Crystal; Functional; Interfacial energy [J/m^2]
Ta3Au/Si(001) metal-semiconductor junction; r²SCAN; 0.51